Calculated properties

Compound, Symmetry, System, Theory, Remark, ΔE_sub [eV]
Ni2NbSi2, "I4/mmm, No. 139", "substitutional aluminum impurity at the nickel site (Al_Ni), 1/10 substitution", r²SCAN+rVV10, -, 1.0
chalcopyrite ZnSnP2, I-42d, "Br substituting for P, 1 in 16", r²SCAN, -, 1.3
CsCl-type CoSc, -, "substitutional tungsten impurity at the scandium site (W_Sc), 1/16 substitution", LDA, doubtful: it includes the strain energy of another functional's geometry, 1.0
spinel VMg2O4, -, "substitutional niobium impurity at the magnesium site (Nb_Mg), 1/8 substitution", HSE06, -, 0.6
Al3In4As2Sb5, "Cm, No. 8", "substitutional magnesium impurity at the indium site (Mg_In) (site 3 of 4), 1/12 substitution", r²SCAN+rVV10, -, 0.1
Al3Cu2PdZr3, "P-62m, No. 189", "substitutional silver impurity at the copper site (Ag_Cu), 1/12 substitution", r²SCAN, -, 0.7
Pt3Se4Te2, "R3, No. 146", "substitutional bromine impurity at the tellurium site (Br_Te) (site 2 of 2), 1/8 substitution", TM, doubtful: it includes the strain energy of another functional's geometry, 0.6
antifluorite Li2O, -, "substitutional germanium impurity at the oxygen site (Ge_O), 1/16 substitution", SevenNet-l3i5 (machine-learned potential), -, 9.0
Ta8Ge5, "R-3m, No. 166", "substitutional aluminum impurity at the germanium site (Al_Ge) (12-fold site), 1/10 substitution", PET-OMAD-S (machine-learned potential), -, -0.2
Al4Ga3PAs6, "Cm, No. 8", "substitutional cadmium impurity at the gallium site (Cd_Ga) (next to 2 As and 2 P), 1/6 substitution", HSE06, doubtful: it includes the strain energy of another functional's geometry, 1.6
Pd2AuSe3, P-3m1, "Sb substituting for Au, 1 in 6", r²SCAN+SOC, doubtful: it includes the strain energy of another functional's geometry, -0.9
Al2B5N7, "C2, No. 5", "substitutional lead impurity at the aluminum site (Pb_Al), 1/6 substitution", r²SCAN, -, 10.4